lanthanum(III) tungstate (Pbcn) | HSE06 | net moment per formula unit: 0.00 μB
ErSeI (Pmmn) | rVV10 (remark: not the ground state) | net moment per formula unit: 2.92 μB
Ta3W2Co (Cmmm) | BEEF-vdW (remark: another spin order may be lower) | net moment per formula unit: 0.97 μB
Pb2Fe2OS2F2 (I4/mmm) | PBEsol+SOC (remark: another spin order may be lower) | net moment per formula unit: 7.76 μB